Computed values

delafossite ScCuO$_2$ (R$\bar{3}$m) was studied in r²SCAN, where its cell volume (hexagonal axes, 12 atoms) equals 153.9 Å³.
La$_6$Au$_3$N (P2$_1$/c) was studied in r²SCAN, where its cell volume (20 atoms) equals 578.4 Å³ and its volume per atom equals 28.92 Å³.
Within rev-vdW-DF2, CaPd$_3$B (P4mm) is found to have a cell volume (5 atoms) of 78.68 Å³ and a volume per atom of 15.74 Å³.
In$_2$AlPSb$_2$ (I$\bar{4}$m2) was studied in DFT-LDA, where its cell volume (12 atoms) equals 345.7 Å³.
Within r²SCAN, YCuAl2 (Cmcm) is found to have a cell volume of 289.5 Å³ and a number of formula units Z of 4.
Ba2Cu3NiP8 (P-4m2) was studied in SOGGA, where its cell volume equals 249.8 Å³, its number of atoms in the cell equals 14 and its volume per atom equals 17.84 Å³.
Ba$_4$Bi$_2$S (C2/m) was studied in r²SCAN, where its cell volume (14 atoms) equals 580.4 Å³ and its volume per atom equals 41.46 Å³.
Within GGA-PBE, La$_2$Ni$_5$C$_3$ (P4/mbm) is found to have a cell volume (20 atoms) of 280.4 Å³.
Within MS-PBEl, WRu (Pmma) is found to have a cell volume (4 atoms) of 58.60 Å³.
Within r²SCAN, MgPt$_{15}$Zn$_4$ (P4/mmm) is found to have a cell volume of 297.0 Å³ and a number of formula units Z of 1.
LiAg3Cl4 (C2/m) was studied in PET-MAD-S 1.6 (machine-learned potential), where its cell volume (Z = 2) equals 326.9 Å³.
Zr$_2$P$_2$O (C2/m) was studied in r²SCAN+SOC, where its cell volume equals 378.3 Å³ and its number of atoms in the cell equals 20.
Within MACE-MPA-0 (machine-learned potential), SiSn (R3m) is found to have a cell volume (hexagonal axes) of 656.3 Å³ and a number of atoms in the cell of 24.
Within r²SCAN+rVV10, YScSe2 (R3m) is found to have a cell volume (hexagonal axes) of 264.6 Å³ and a number of formula units Z of 3.
Within r²SCAN, Au$_4$InGaBi$_2$ (P2/m) is found to have a cell volume (8 atoms) of 182.6 Å³ and a volume per atom of 22.82 Å³.
silver aluminate (AgAlO$_2$) (I$\bar{4}$2d) was studied in HSE, where its cell volume equals 203.8 Å³ and its number of atoms in the cell equals 16.